Calculated properties

At the r2SCAN+rVV10 shifted to the HSE06 gap level, C11H15N5O2 [P-1] shows an index of refraction at 40° to the b-axis for a wavelength of 589 nm of 1.55, a 589 nm refractive index for polarization 3° off the c-axis of 1.80 and a RI at 589 nm (vibration direction 26° from a) of 1.91.

At the r2SCAN shifted to the HSE06 gap level, Rb2HgF8 [No. 12] shows a 589 nm refractive index for polarization 7° off the c-axis of 1.71, a nb(589 nm) of 1.72 and a refractive index (589 nm, nearly ⊥ bc plane) of 1.85.

At the r2SCAN+rVV10 shifted to the HSE06 gap level, C20H11F2NO2 [P-1] shows an index of refraction at 36° to the b-axis for a wavelength of 589 nm of 1.55, a 589 nm refractive index for polarization 48° off the c-axis of 2.11 and an index of refraction at 54° to the b-axis for a wavelength of 589 nm of 2.38.

At the r2SCAN shifted to the HSE06 gap level, Na2CrTi2Se6 [No. 2] shows an index of refraction at 30° to the b-axis for a wavelength of 589 nm of 2.66, a RI at 589 nm (close to the ab-plane normal) of 2.72 and a refractive index at 589 nm for light polarized along a of 3.80.

According to r2SCAN+U+rVV10 shifted to the HSE06 gap, FeHfCl6 [No. 15] has a 589 nm refractive index for polarization 13° off the c-axis of 1.92, a RI at 589 nm (vibration direction 14° from a) of 1.96 and a nb(589 nm) of 1.96.

According to r2SCAN+rVV10 shifted to the HSE06 gap, Li2Tl2PuSe4 [C2/m] has a refractive index (589 nm, nearly ⊥ bc plane) of 2.79, a 589 nm refractive index for polarization 3° off the c-axis of 3.00 and an index of refraction at 5° to the b-axis for a wavelength of 589 nm of 3.21.

At the r2SCAN+rVV10 shifted to the HSE06 gap level, RbTlAu2S2 [No. 38] shows a refractive index at 589 nm for light polarized along a of 2.96, a nb(589 nm) of 2.63 and a real part of the refractive index for E ∥ c at 589 nm of 2.78.

According to r2SCAN+U shifted to the HSE06 gap, MgFeF6 [No. 2] has a RI at 589 nm (vibration direction 62° from a) of 1.57, a RI at 589 nm (vibration direction 41° from a) of 1.85 and a 589 nm refractive index for polarization 30° off the c-axis of 1.92.

According to r2SCAN shifted to the HSE06 gap, Sr2AgPuO6 [C2/m] has a refractive index (589 nm, nearly ⊥ bc plane) of 2.63, a 589 nm refractive index for polarization 18° off the c-axis of 3.18 and an index of refraction at 18° to the b-axis for a wavelength of 589 nm of 3.29.

At the r2SCAN shifted to the HSE06 gap level, CaOBr2 [No. 8] shows a RI at 589 nm (vibration direction 21° from a) of 1.76, a nb(589 nm) of 1.78 and a 589 nm refractive index for polarization 26° off the c-axis of 2.36.

According to r2SCAN+rVV10 shifted to the HSE06 gap, SrMg2Bi2 [No. 139] has an ordinary refractive index at 589 nm of 4.54 and a real part of the refractive index for E ∥ c at 589 nm of 5.17.

According to r2SCAN+rVV10 shifted to the HSE06 gap, LaPtCl [No. 166] has an ordinary refractive index at 589 nm of 4.35 and a real part of the refractive index for E ∥ c at 589 nm of 3.26.